Calculated properties

According to DFT (r2SCAN), RbAgCO3 (Ibca) has a magnetic moment of 0.00 μB/formula unit.
At the HSEsol level, La6Zn2O6Te2Se3 (I-4m2) shows a magnetic moment of 0.00 μB/formula unit.
According to r²SCAN+U, NiIn2O5 (P42/mbc) has a magnetic moment of 0.00 μB/formula unit.
At the DFT-PBE level, Hf4ZrTi (P-6m2) shows a magnetic moment of 0.00 μB/formula unit.
At the DFT-PBEsol level, Hf5Sn3N (P63/mcm) shows a magnetic moment of 0.00 μB/formula unit.
At the DFT (r2SCAN) level, B2 YMg shows a magnetic moment of 0.00 μB/formula unit.
According to MS0, MnGeS4 (C2/m) (remark: other calculations of this phase find no net moment) has a magnetic moment of 2.96 μB/formula unit.
At the hybrid DFT (HSE06) level, AgBeAuSiTe4 (I-4) shows a magnetic moment of 0.00 μB/formula unit.
According to r²SCAN+rVV10, BaCuGeO (P4/nmm) has a magnetic moment of 0.00 μB/formula unit.
According to DFT (r2SCAN), BaNd2ZnO5 (I4/mcm) (remark: 4f moments left out) has a magnetic moment of 0.00 μB/formula unit.
According to rSCAN, MoFeIrGe (F-43m) (remark: not the ground state) has a magnetic moment of 3.08 μB/formula unit.
At the DFT (r2SCAN) level, Rh2CoPb (I4/mmm) (remark: doubtful: it relaxed to a cell whose proportions differ from the given one's by over 8%; another spin order may be lower) shows a magnetic moment of 2.49 μB/formula unit.
According to DFT (r2SCAN), Y3SiH4 (P4/mmm) has a magnetic moment of 0.00 μB/formula unit.
According to DFT-PBEsol, CoCu (Pm-3m) (remark: another spin order may be lower) has a magnetic moment of 1.47 μB/formula unit.
According to DFT (r2SCAN), InFeIr2 (Fm-3m) (remark: another spin order may be lower) has a magnetic moment of 4.66 μB/formula unit.
At the r²SCAN+rVV10 level, Li3NbS4 (P-43m) shows a magnetic moment of 0.00 μB/formula unit.